First-principles data

[r²SCAN with HSE06 band edges] cubic Hf3N4 (space group No. 220), nitrogen vacancy, assuming phase equilibrium with the bulk decomposition products (remark: further charges may be stable): energy of defect formation with the Fermi level at the gap centre = 2.50 eV
[PET-OMat-S (machine-learned potential)] TiWMoCo5 (space group Amm2): formation energy = -0.07 eV/atom
[r²SCAN] Sc5NiZn4 (space group No. 123): Vzz at the Ni nucleus = -0.33 ×10²¹ V/m², (Vxx − Vyy)/Vzz at the Ni site = 0.00, magnitude of e²qQ/h at the Ni site = 1.31 MHz, position of the highest-frequency peak in the nickel NQR spectrum = 0.656 MHz
[r²SCAN with HSE06 band edges] Ba on InGaP2(110) (remark: this method failed a lab check: a barrier's change between two contacts on one III–V crystal; this method failed a lab check: a barrier's change between two nitrides or other such compounds on Si or Ge): n-type Schottky barrier = 0.561 eV, p-type Schottky barrier = 1.17 eV
[r²SCAN+rVV10] C15H10ClN3O5 (space group No. 2): formation energy = -0.14 eV/atom
[r²SCAN] NdCo9Si4 (space group I4/mcm): smallest cobalt–cobalt separation d_min = 2.26 Å, nearest-neighbour bond length d(Co–Si) = 2.31 Å, nearest-neighbour bond length d(Nd–Co) = 3.13 Å
[r²SCAN+rVV10] TaTe3 (space group No. 11): ρλ along the worst axis = 152 ×10⁻¹⁶ Ω m²
[HLE16] (0001) RbMo3Se3 surface (space group No. 176), 8.9 Å thick layer: CBM depth below vacuum = 5.05 eV
[r²SCAN+U] KMo(BO3)2 (space group No. 148): energy above hull (E_hull) = 71 meV per atom, density = 3.38 g/cm³
[r²SCAN] Cu3Ni3Se8 (space group No. 166): mean net atomic charge of Cu from Bader analysis = 0.49 e, mean net atomic charge of Ni from Bader analysis = 0.56 e, mean net atomic charge of Se from Bader analysis = -0.39 e
[r²SCAN] Ca2Mg2Zn15 (space group R-3m): shear modulus G = 43.4 GPa, Young's modulus = 109 GPa, Poisson's ratio = 0.25, density = 5.90 g/cm³, hydrostatic bulk modulus = 72.2 GPa, universal elastic anisotropy index = 0.14
[r²SCAN+U and HSE06] BaV2(P2O7)2 (space group C2/c): frequency of the strongest IR mode = 1094 1/cm, band strength A of the most intense IR absorption = 2131 km/mol, summed IR intensity ΣI_IR = 19133 km/mol, frequency of the highest polar LO mode = 1242 1/cm
[r²SCAN] LaHfPt2Al (space group I-4m2): mean Bader basin volume V_Bader of La = 21.8 Å^3, mean Bader basin volume V_Bader of Hf = 14.8 Å^3, mean Bader basin volume V_Bader of Pt = 30.3 Å^3, mean Bader basin volume V_Bader of Al = 9.2 Å^3
[r²SCAN] Ta2Nb3Ru2 (space group No. 12): real dielectric function ε1(633 nm) = -4.6, absorptive part ε2 of the complex permittivity for 633 nm light = 33
[r²SCAN+rVV10 shifted to the HSE06 gap] C17H15ClO (space group No. 2): optical absorption edge at 10 μm⁻¹ (direct transitions only) = 3.20 eV, absorption coefficient at 589 nm from direct transitions = 0.00 per μm, ideal solar cell efficiency η (thickness L = 0.5 μm, direct absorption) = 4.2 %
[r²SCAN+U+rVV10] K2InTiBr6 (space group No. 2): separation of the two highest valence bands in the VBM spin channel = 0.06 eV
[r²SCAN+rVV10] B2O3 (space group No. 12): electron density-of-states effective mass = 4.3 m_0, effective conduction band density of states (300 K) = 2.2e+20 cm^-3, ΔE to next CB = 0.06 eV, hole mass = 1.8 m_0, hole density-of-states effective mass = 11 m_0, effective DOS Nv (T = 300 K) = 9.5e+20 cm^-3
[r²SCAN] Pd8Cu2Bi (space group No. 12): L* (CIELAB colour) = 82, CIELAB red-green coordinate a* = 1, b* = 4, C*ab = 4
[r²SCAN] SrGaTeO6 (space group No. 163): abs(m_spin) on O (SOC) = 0.16 Bohr magnetons, net spin magnetic moment including spin–orbit interaction = 1.00 μB per formula unit
[r²SCAN] Ta3VRu (space group No. 12) (remark: metallic, and in good metals electrons carry most of the heat): ratio of bulk modulus to shear modulus = 2.62, compressional wave velocity = 4.85 km s⁻¹, transverse sound velocity = 2.44 km s⁻¹, mean acoustic wave velocity = 2.74 km s⁻¹, θD = 323 K, lower limit of lattice thermal conductivity = 0.85 W/mK
[r²SCAN] Y2RuAl4Ge2 (space group I4/mmm): absorptive part of the interband relative permittivity at 0.5 eV = 37, absorptive part of the interband relative permittivity at 0.75 eV = 30, absorptive part of the interband relative permittivity at 1 eV = 24, absorptive part of the interband relative permittivity at 1.25 eV = 20, absorptive part of the interband relative permittivity at 1.5 eV = 21, absorptive part of the interband relative permittivity at 2 eV = 13
[r²SCAN+SOC] SnS (space group No. 36): S_undoped(600 K) with DOS scattering = -487 μV K⁻¹, S_undoped(900 K) with DOS scattering = -390 μV K⁻¹
[r²SCAN+rVV10] Be(0001) on KBr(001) (rock salt structure) (remark: this method failed a lab check: a work of adhesion's change between two substrates): work of separation W_sep = 0.25 J m⁻², Wad (capped at 2γ_metal) = 0.25 J m⁻², wetting angle θ = 151 deg
[r²SCAN] WRh2Pd (space group No. 59): elastic stiffness constant C11 = 510 GPa, elastic stiffness constant C12 = 190 GPa, elastic stiffness constant C13 = 202 GPa, elastic stiffness constant C22 = 442 GPa, elastic stiffness constant C23 = 209 GPa, elastic stiffness constant C33 = 445 GPa